Calculated properties

## WC-type chromium monocarbide
r²SCAN results
unit cell volume: 16.36 Å³
number of atoms in the cell: 2

## GePbCSn (space group Pmm2)
PBEsol results
unit cell volume: 92.19 Å³
number of formula units Z: 1
volume per atom: 23.05 Å³

## uranium diarsenide (UAs2) (space group P4/nmm)
MACE-MPA-0 (a learned potential that was trained on PBE), at its own relaxed structure and not DFT's results
unit cell volume: 127.1 Å³
number of atoms in the cell: 6
volume per atom: 21.19 Å³

## TaNbMn2 (space group P4/mmm)
PET-OMat-S (machine-learned potential) results
unit cell volume (4 atoms): 57.64 Å³
volume per atom: 14.41 Å³

## magnesium germanium diphosphide (MgGeP2) (space group Pna21)
vdW-DF-cx results
unit cell volume: 365.4 Å³
number of formula units Z: 4

## MoMgZn2 (space group P4/mmm)
PBEsol results
unit cell volume (Z = 1): 61.07 Å³

## TaRhCu4 (space group F-43m)
TM results
unit cell volume (Z = 4): 300.0 Å³

## InGaAsSb (space group Pmm2)
CHGNet 0.3.0 (machine-learned potential) results
unit cell volume: 237.8 Å³
number of formula units Z: 2

## Zr2NiAs2 (space group P63/mmc)
r²SCAN results
unit cell volume (Z = 2): 175.1 Å³
volume per atom: 17.51 Å³

## SnSi2O6 (space group C2)
SevenNet-l3i5 (machine-learned potential) results
unit cell volume: 265.9 Å³
number of formula units Z: 2
volume per atom: 14.77 Å³

## Li2TaNbO6 (space group R3)
PET-OMat-S+D3(BJ) (machine-learned potential) results
unit cell volume (hexagonal axes): 318.8 Å³
number of formula units Z: 3
volume per atom: 10.63 Å³

## Zr6WSb2 (space group P-62m)
OFR2 results
unit cell volume: 195.4 Å³
number of atoms in the cell: 9

## IrCoSi4 (space group R-3m)
MACE-MPA-0 (machine-learned potential) results
unit cell volume (hexagonal axes, Z = 3): 256.8 Å³

## MgHgS2 (space group P4/mmm)
PBE results
unit cell volume (4 atoms): 80.07 Å³

## Ba4TaAs4 (space group P42/nmc)
r²SCAN+rVV10 results
unit cell volume: 615.2 Å³
number of atoms in the cell: 18

## Ag4SiS4 (space group C2)
r²SCAN results
unit cell volume: 370.8 Å³
number of atoms in the cell: 18

## ScTaB4 (space group Immm)
r²SCAN+SOC results
unit cell volume (Z = 2): 112.3 Å³
volume per atom: 9.354 Å³

## CdZn2S2Te (space group P3m1)
PET-OMAD-S (machine-learned potential) results
unit cell volume (Z = 1): 143.5 Å³

## CrTi5HfN7 (space group R3m)
PET-OMat-S (machine-learned potential) results
unit cell volume (hexagonal axes, 42 atoms): 411.4 Å³
volume per atom: 9.794 Å³

## fcc elemental ruthenium
rSCAN results
unit cell volume (4 atoms): 54.31 Å³
volume per atom: 13.58 Å³

## Rh2Sn (space group Pnma)
HSE06 results
unit cell volume: 186.1 Å³
number of formula units Z: 4
volume per atom: 15.51 Å³

## Sb4Se3Te3 (space group C2/m)
PBEsol+D3 results
unit cell volume: 580.1 Å³
number of atoms in the cell: 20

## In2Ta3Cl9 (space group C2/m)
r²SCAN+rVV10 results
unit cell volume: 1384 Å³
number of formula units Z: 4

## TiCoGe (space group P31m)
SevenNet-0 (machine-learned potential) results
unit cell volume (Z = 3): 124.1 Å³
volume per atom: 13.79 Å³

## Ge2Hg2STe3 (space group P4/mmm)
vdW-DF2 results
unit cell volume (8 atoms): 252.6 Å³
volume per atom: 31.58 Å³

## YCo2Ge2 (space group I4/mmm)
LDA results
unit cell volume: 149.8 Å³
number of atoms in the cell: 10
volume per atom: 14.98 Å³

## Ba2LaTi3O8 (space group P4/mmm)
PW91 results
unit cell volume: 190.1 Å³
number of atoms in the cell: 14

## TlBaLaSc2Se2S4 (space group Cc)
r²SCAN results
unit cell volume (Z = 4): 1133 Å³
volume per atom: 25.75 Å³

## Pd2Cu2Sn (space group C2/m)
PET-MAD-S 1.6 (machine-learned potential) results
unit cell volume (Z = 2): 148.3 Å³

## K2BF6 (space group Cm)
PBEsol results
unit cell volume: 270.2 Å³
number of formula units Z: 2

## diiron nitride (Fe2N) (space group P-3m1)
r²SCAN results
unit cell volume (3 atoms): 30.66 Å³
volume per atom: 10.22 Å³

## zinc-blende CdS (space group F-43m)
PET-OMat-S (machine-learned potential) results
unit cell volume (8 atoms): 209.2 Å³